Computed values

Within r²SCAN, HgNiO in Cmmm is found to have a sizes of spin moments (with spin-orbit coupling, Ni) of 1.12 μB, a sizes of spin moments (with spin-orbit coupling, O) of 0.18 μB and a net spin moment (with spin-orbit coupling) of 1.32 μB per formula unit.
Rb2Mo2O5(C2O4)2·2H2O in P21/c was studied in r2SCAN+U+rVV10, where its nearest neighbours (H–O) equals 0.98 Å, its nearest neighbours (C–O) equals 1.22 Å, its nearest neighbours (Mo–O) equals 1.70 Å and its nearest neighbours (Rb–O) equals 2.79 Å.
Within r2SCAN with HSE06 band edges, the Mg(Ca) defect in CaMgSi2O6 in C2/c (in the growth that favours it most) is found to have a formation energy with Fermi level at valence band top (charge 0) of -0.04 eV.
Within HSE, LaCu3S3 in P-31m is found to have a calculated least direct gap of 2.52 eV, a calculated band gap with spin-orbit coupling of 2.24 eV, a density of 5.28 g/cm³ and an energy above competing phases of 22 meV/atom.
BaSrGa in I4mm was studied in r2SCAN+rVV10, where its mean Bader charge (Ba) equals 0.82 e, its mean Bader charge (Sr) equals 1.01 e and its mean Bader charge (Ga) equals -1.83 e.
Within r²SCAN, LiSc2MgHg4 in R-3m is found to have a field gradient's asymmetry (Mg) of 0.00, a quadrupole coupling size (Mg) of 0.375 MHz and a highest NQR line (Mg) of 0.112 MHz.
InAlSb2 in P-4m2 was studied in derived from AMSET without the carriers' screening of phonons (r2SCAN's bands fitted to HSE06's, with spin-orbit coupling), and from the phonons' Boltzmann equation (r2SCAN+rVV10), where its peak figure of merit with holes at 600 K for the lattice scaled from 300 K equals 0.225.
Within r²SCAN, SrLaZn2 in P4/mmm (remark: metallic, and in good metals electrons carry most of the heat) is found to have a bulk over shear modulus of 1.57, a longitudinal sound speed of 3.58 km/s, a transverse sound speed of 2.10 km/s, a mean sound speed of 2.33 km/s, a Debye temperature of 229 K and a minimum lattice thermal conductivity of 0.47 W/(m K).
Within r²SCAN, BaAu2O4 in I41/a is found to have a rms displacement at 298 K (Ba, c) of 0.088 Å, a rms displacement at 298 K (Ba, perpendicular to c) of 0.091 Å, a rms displacement at 298 K (Au, c) of 0.062 Å, a rms displacement at 298 K (Au, perpendicular to c) of 0.076 Å, a rms displacement at 298 K (O, c) of 0.080 Å and a rms displacement at 298 K (O, perpendicular to c) of 0.098 Å.
Within r²SCAN, Ca3Ga2As4 in C2/c is found to have a field gradient Vzz (Ga) of 1.84 ×10²¹ V/m², a field gradient's asymmetry (Ga) of 0.82, a quadrupole coupling size (Ga) of 7.63 MHz and a highest NQR line (Ga) of 4.22 MHz.
C10H6ClNO in P21/c was studied in r2SCAN+rVV10 shifted to the HSE06 gap, where its onset of direct absorption at 1 per μm equals 3.33 eV, its calculated onset above band gap equals 0.03 eV, its onset of direct absorption at 10 per μm equals 3.35 eV, its direct absorption at 589 nm equals 0.00 per μm and its efficiency of an ideal solar cell 0.5 μm thick by direct absorption equals 2.1 %.
ScInAl2N4 in P-4m2 was studied in GGA-PBEsol, where its lowest optical phonon at the zone centre (negative if imaginary) equals 116.1 cm⁻¹, its mean electronic relative permittivity equals 5.979, its mean lattice thermal conductivity at 300 K equals 56.93 W/(m K), its lattice thermal conductivity across the c axis at 300 K equals 74.03 W/(m K), its lattice thermal conductivity along the c axis at 300 K equals 22.75 W/(m K) and its mean lattice thermal conductivity at 300 K with a single isotope of each element equals 57.13 W/(m K).